Ga2SrI8 [C2/m, No. 12]
functional: r²SCAN shifted to the HSE06 gap with spin–orbit coupling
refractive index at 589 nm (along b): 2.01
refractive index at 589 nm (along c): 2.05
refractive index at 589 nm (perpendicular to the bc plane): 2.07

AlGaIn2N4 [P3m1, No. 156]
functional: DFT-HSE06
formation energy: -0.38 eV/atom

Pb2HfSrO6 [F-43m, No. 216]
functional: DFT-PBEsol
median energy of the optical transitions: 6.156 eV

Ni4Pd3Fe [I4/mmm, No. 139]
functional: DFT-PBEsol
lattice constant a: 3.697 Å
lattice constant c: 14.28 Å
density: 10.38 g/cm³
mean distance to the nearest neighbour: 2.545 Å

SiC [F-43m, No. 216]
functional: DFT-r2SCAN
remark: a coarse k-mesh leaves it low
electronic permittivity: 6.5
experimental value: electronic permittivity 6.5 (3C)

Ti2Al2SiO9 [C2/c, No. 15]
functional: a fit to the RPA's screening (on r²SCAN's bands)
inverse range of the screening: 1.46 Å⁻¹

PbCuSr [P63/mmc, No. 194]
functional: vdW-DF-C09
formation energy: -0.28 eV/atom

Mn5As4 [I4/m, No. 87]
functional: DFT-r2SCAN
states at the Fermi level per eV per atom of its element (Mn 3d): 0.54
states at the Fermi level per eV per atom of its element (As 4s): 0.023
states at the Fermi level per eV per atom of its element (As 4p): 0.39

CaIrSi3 [I4mm]
functional: DFT-r2SCAN
states at the Fermi level per eV per atom of its element (Ca 3d): 0.24
states at the Fermi level per eV per atom of its element (Ir 5d): 0.35
states at the Fermi level per eV per atom of its element (Si 3p): 0.28

GaCuGe2O6 [R3, No. 146], at the lattice parameters of CuGaSn2O6
functional: DFT-PBEsol
density of states within about 0.2 eV of the Fermi level: 0.722 states/eV per atom

CuTi2O10P2 [P21/c, No. 14], T = 600 K
functional: DFT-r2SCAN
median free path (heat carriers): 4.9 nm
median speed (heat carriers): 3.1 km/s
median lifetime (heat carriers): 1.7 ps

In5CuSe8 [P-42m, No. 111], T = 300 K
functional: r²SCAN+rVV10
frequency below which heat is carried (50%): 30 cm-1
frequency below which heat is carried (90%): 62 cm-1

Mg8SeSTe6 [Pm, No. 6], +2% uniaxial deformation along [010]
functional: DFT-r2SCAN
lowest optical phonon at the zone centre (negative if imaginary): 45.10 cm⁻¹

pyrite-type MgTe2
functional: r²SCAN+rVV10
bulk over shear modulus: 1.65
longitudinal sound speed: 3.85 km/s
transverse sound speed: 2.23 km/s
mean sound speed: 2.48 km/s
Debye temperature: 240 K
minimum lattice thermal conductivity: 0.49 W/(m K)

GeZr3SnO10 [R3m, No. 160]
functional: DFT-r2SCAN
volume: 10.6 Å³/atom

SiB5C [Cm], (010) surface
functional: DFT-r2SCAN
surface energy: 3.68 J/m2

C14H14IN3 [P-1, No. 2]
functional: r²SCAN+rVV10
field gradient Vzz (I): -2.57 ×10²¹ V/m²
field gradient's asymmetry (I): 0.96
quadrupole coupling size (I): 42.7 MHz
highest NQR line (I): 11.4 MHz

α-quartz SiO2, C incorporated on the O sublattice adjacent to an interstitial Li atom
functional: DFT-r2SCAN
remark: the host may rearrange around C_O–Li_i(+3); C_O–Li_i(+3) may not be converged
binding energy (positive if they attract) (C_O(+2) + Li_i(+1) → C_O–Li_i(+3)): -1.71 eV

Ag2HgSnTe2S2 [C2], electrons
functional: HSE06 with spin–orbit coupling
highest power factor over relaxation time (300 K): 1.5 ×10¹⁰ W/(m K² s)
highest power factor over relaxation time (600 K): 6.9 ×10¹⁰ W/(m K² s)
highest power factor over relaxation time (900 K): 16 ×10¹⁰ W/(m K² s)

Pd3GeAs [Pmc21, No. 26]
functional: DFT-r2SCAN
colour CIELAB (L*): 78
colour CIELAB (a*): 2
colour CIELAB (b*): 1
colour CIELAB (C*): 2

Cu4P3Se4 [P-1]
functional: DFT-HSE06
electronic permittivity: 8.20
refractive index: 2.86
birefringence: 0.320
reflectance below the gap: 0.233
electronic polarisability: 37.2 Å³ per formula unit

Ca(N3)2 [Fddd], N vacancy, site 16g at 0.12 0.12 0.5
functional: r²SCAN with HSE06 band edges
zero phonon line (hole capture at charge 0): 3.49 eV
relaxation energy (hole capture at charge 0): 1.22 eV
mean phonon energy (hole capture at charge 0): 161 meV
classical barrier to nonradiative capture (hole capture at charge 0): 1.05 eV
emission peak if radiative (hole capture at charge 0): 2.26 eV

Bi2In2Ca [P63/mmc, No. 194]
functional: DFT-HSE06
remark: without LO-TO splitting
highest zone-center phonon frequency: 183 cm-1

Fr2SbF8 [C2/m]
functional: r²SCAN shifted to the HSE06 gap
onset of direct absorption at 1 per μm: 4.27 eV
computed onset above band gap: 0.05 eV
direct absorption at 589 nm: 0.00 per μm
efficiency of an ideal solar cell 0.5 μm thick by direct absorption: 0.0 %

BeC2 [P42/mnm, No. 136]
functional: rev-vdW-DF2
lowest optical phonon at the zone centre (negative if imaginary): -425.3 cm⁻¹

2H-AlN, C incorporated on the N sublattice adjacent to a vacancy on the Al sublattice
functional: PBE0
remark: C_N–v_Al(+2) can rearrange into a lower defect; C_N–v_Al(+2) may not be converged; C_N–v_Al can rearrange into a lower defect; v_Al can rearrange into a lower defect
binding energy (positive if they attract) (C_N(+1) + v_Al(+1) → C_N–v_Al(+2)): 5.75 eV

ScHf2Co [Pnma]
functional: DFT-r2SCAN
plasma frequency: 1.69 eV
rms Fermi velocity: 1.64 ×10⁵ m/s
resistivity times mean free path: 31.2 ×10⁻¹⁶ Ω m²
lowest plasma frequency: 1.56 eV
highest plasma frequency: 1.78 eV
resistivity times mean free path along best axis: 29.9 ×10⁻¹⁶ Ω m²

Ni2Ca2O5 [P4/mmm, No. 123], (110)-plane biaxial strain: +3.6%
functional: DFT-PBEsol
volume: 11.5 Å³/atom

Cu2SrO4 [I41/a, No. 88], Y incorporated on the Sr sublattice, μi fixed by the host's decomposition phases
functional: r²SCAN with HSE06 band edges
remark: further charges may be stable
formation energy with Fermi level in mid gap: -0.59 eV

La3Te2S [C2/m, No. 12]
functional: r²SCAN+rVV10
elastic constant (C44): 52.8 GPa
elastic constant (C55): 53.1 GPa
elastic constant (C66): 33.7 GPa
elastic constant (C15): -26.5 GPa
elastic constant (C25): 27.0 GPa
elastic constant (C35): 0.2 GPa

In4CsI5 [C2/m, No. 12]
functional: r²SCAN+rVV10
energy above hull: 70 meV/atom
cohesive energy: 2.57 eV/atom
density: 4.66 g/cm³
formation energy with spin-orbit coupling: -0.692 eV/atom

NbScC2 [I41/amd, No. 141]
functional: DFT-r2SCAN
net magnetic moment: 0.00 μB/atom